[DFT-PBEsol] HfPdSi (space group F-43m, #216): static k value = 21.1
[isotropic Eliashberg theory in PBEsol] La4Ac (space group R-3m): superconducting Tc within the isotropic approximation to Eliashberg theory = 6.7 K
[anisotropic Eliashberg theory in r2SCAN] LiMgPdSi (space group F-43m, #216): Tc (anisotropic Eliashberg, r2SCAN) = 0.6 K
[DFT-r2SCAN] AlBAs2 (space group P-4m2, #115): atomic volume = 18.2 A^3/atom
[r2SCAN+rVV10] BaSrTiSnO6 (space group F-43m, #216): atomic volume = 12.9 A^3/atom
[DFT-r2SCAN] Mo6Co6C (space group Fd-3m) (remark: the magnetic order is undecided): maximum atomic magnetic moment μ_max = 1.70 μB, magnetization = 0.69 T, magnitude of the spin polarisation P at the Fermi energy = 42 %
[PBEsol+DMFT at 600 K, paramagnetic] SrPb2NiO6 (space group R3), double counting: following, kelvin: 600: calculated energy gap of the paramagnetic state from dynamical mean-field theory = 1.0 eV, largest long-time local moment (z component, paramagnetic DMFT) = 1.8 μB, largest instantaneous local magnetic moment along one axis from DMFT = 1.90 μB
[DFT (LDA)] InTe (space group I4/mcm, #140): enthalpy of formation = -0.27 eV/atom; vs expt.: formation enthalpy = -17.2 kcal/mol, or -0.373 eV/atom (298 K)
[r2SCAN+rVV10 with independent particles and HSE06's gap, where absorption reaches 1 per μm] AuSbO4 (space group Cmmm) (remark: 0.39 eV above the gap): threshold energy hν for an absorption coefficient of 1 per micron = 3.01 eV
[DFT-HSE06] NaPF6 (space group P-31c, #163): calculated Eg (direct) = 10.10 eV
[DFT-PBEsol] rock-salt SrSe (space group Fm-3m): isotropic shear modulus μ (Hill approximation) = 29.16 GPa, polycrystalline Young's modulus (Hill) = 72.03 GPa, C11 = 106.6 GPa, C12 = 14.66 GPa, C44 = 21.33 GPa
[DFT-r2SCAN] Y3GaO6 (space group Cmc2_1, #36): density ρ = 5.42 g/cc, decomposition energy (negative if stable) = 1 meV/atom, cohesive energy (E_coh) = 6.67 eV/atom